When Pr₂Co₁₂P₇ (#174) is calculated with DFT (r2SCAN), the ρλ along the worst axis is 51.9 ×10⁻¹⁶ Ω m² and the current spin polarisation P is 54 %.

We ran DFT (r2SCAN) on Pt2Sb (Cmc21) and found that its free-carrier plasma energy without interband screening is 4.84 eV, its minimum unscreened plasma energy over polarizations is 3.89 eV, its position of the lowest plasmon resonance is 20.65 eV, its plasmonic FOM (−Re ε/Im ε) at 633 nm is 0.16, its solar absorptivity of the opaque material is 34 % and its VLT (10 nm film) is 13 %.

When Ca₃YAlTi₃O₁₂(10-1) surface (#7) is calculated with DFT (r2SCAN), the surface energy is 1.43 J/m2.

We ran ensemble Monte Carlo (on r2SCAN's valleys corrected by HSE06) on ZnAlAsS (#160) and found that its electron velocity roll-off from the peak field E_p to 2E_p is 25 %, its peak drift velocity v_p of electrons is 1.591 10⁷ cm/s, its field E at which electron v_d reaches 90% of v_max is 33 kV/cm, its MC-simulated electron mobility μ_n along the applied field is 680 cm²/(V s), its field strength at which the electron drift velocity v_d peaks is 47 kV/cm and its ensemble-averaged electron energy at a field strength of 100 kV/cm is 0.452 eV.

When Rb3Cu3As2 (R-3m) is calculated with r2SCAN+rVV10, the in-plane electron effective mass m*_ab is 0.41 mₑ and the electron m* (∥ c) is 0.53 mₑ.

When an Ag substitutional on Mg in MgIn₂SnAs₄ (#121) (1-in-5 replacement) is calculated with PET-OMat-S (machine-learned potential), the ΔE_sub is 1.60 eV.

We ran DFT (r2SCAN) on LaMgTiN₃ (#33) and found that its E_form is -1.51 eV/atom.

When EuFe₄Al₈ (#139) is calculated with DFT (r2SCAN), the vibrational Helmholtz energy A_vib at 50 K is 44 meV per atom, the vibrational Helmholtz energy A_vib at 100 K is 43 meV per atom, the vibrational Helmholtz energy A_vib at 200 K is 31 meV per atom, the vibrational Helmholtz energy A_vib at 298 K is 10 meV per atom, the vibrational Helmholtz energy A_vib at 600 K is -95 meV per atom and the vibrational Helmholtz energy A_vib at 1000 K is -292 meV per atom.

When glassy Ti₀.₆₁La₀.₃₉O₁.₈₀₅ is calculated with r2SCAN+rVV10 (remark: a learned potential made the glass), the average Born effective charge of La is 4.41 e, the average Born effective charge of O is -2.54 e and the average Born effective charge of Ti is 4.70 e.

When Ba₂Au₄Ga₃Sb (#115) is calculated with DFT (r2SCAN), the spectral width of the indefinite-permittivity range is 0.00 eV and the absorptive part ε_2 of the interband dielectric function averaged from 800 to 2500 nm is 39.

When Ta2MoCr (P4/mmm) is calculated with DFT (r2SCAN), the first-neighbor distance r(Ta–Cr) is 2.71 angstrom and the first-neighbor distance r(Ta–Mo) is 2.76 angstrom.

We ran DFT (r2SCAN) on CaEu2NbO6 (P21/c) and found that its DOS at E_F is 1.04 per eV per atom.

We ran DFT (r2SCAN) on Pt₂NiGe(001) surface (#69) (terminated by a half-occupied layer of Pt, with Ge beneath) and found that its surface energy is 1.94 J/m2.

When Ba₂CaP₂ (#72) is calculated with r2SCAN+rVV10, the V/N is 33.1 A^3/atom.

When Ba₂Ru₃O₁₀ (#12) (600 K) is calculated with DFT (r2SCAN), the intragrain lattice thermal conductivity along a for a grain size of 100 nm is 1.1 W m⁻¹ K⁻¹, the lattice contribution to the thermal conductivity along b within one grain of size 100 nm is 1.0 W m⁻¹ K⁻¹ and the phonon thermal conductivity in the c direction inside one 100 nm grain is 0.98 W m⁻¹ K⁻¹.

When an interstitial H atom in Ag₂HgSnTe₃S (#8) (under the most favorable growth conditions for the defect) is calculated with r2SCAN+rVV10 with HSE06 band edges, the energy of formation for net charge +1 with the electron chemical potential at the VBM is 0.75 eV, the energy of formation for net charge 0 with the electron chemical potential at the VBM is 1.29 eV and the energy of formation for net charge -1 with the electron chemical potential at the VBM is 2.36 eV.

When Fd-3m LuRh2(100) on Cmcm NbB(010) is calculated with r2SCAN+rVV10, the ideal work of separation (W_sep) is 4.91 J/m2, the shortest interatomic distance across the interface is 2.30 angstrom and the contact potential difference Φ(LuRh₂) − Φ(NbB) is 0.376 eV.

When Cs₂Pb₂PaS₆ (#12) is calculated with r2SCAN+rVV10, the principal component of the electric field gradient at the cesium site is -12.0 ×10²¹ V/m², the electric field gradient asymmetry η at the cesium nucleus is 0.29, the magnitude of the Cs quadrupole coupling constant is 0.992 MHz, the highest nuclear quadrupole resonance frequency of cesium is 0.211 MHz, the principal component of the electric field gradient at the lead site is 2.81 ×10²¹ V/m² and the electric field gradient asymmetry η at the lead nucleus is 0.07.

When InRhVO6 (Pm) is calculated with DFT (r2SCAN) (remark: the magnetic order is undecided), the largest local moment is 0.43 μB, the magnetization is 0.06 T, the absolute value of the spin polarization at E_F is 12 % and the energetic preference for ferromagnetism over the lowest-lying alternative ordering is -3 meV per magnetic atom.

We ran r2SCAN+rVV10 on K₃SbSe₃(110) surface (#198) and found that its surface energy is 0.32 J/m2.

When CaAl2Se4 (R-3m) is calculated with DFT (r2SCAN), the crystal density is 3.68 g/cm³, the signed distance to the hull of all other phases (positive above) is 94 meV per atom and the cohesive energy E_c is 4.08 eV/atom.

We ran DFT (r2SCAN) on YSc₂MgIn₄ (#166) and found that its mean Bader atomic volume of yttrium is 17.5 Å3, its mean Bader atomic volume of scandium is 14.0 Å3, its mean Bader atomic volume of magnesium is 7.4 Å3 and its mean Bader atomic volume of indium is 33.9 Å3.

We ran DFT (r2SCAN) on YCu₂(112) surface (#74) and found that its work function Φ is 3.55 eV.

We ran DFT (r2SCAN) on La3YAu4 (P4/mmm) and found that its principal component of the electric field gradient at the yttrium site is 2.99 ×10²¹ V/m² and its electric field gradient asymmetry η at the yttrium nucleus is 0.00.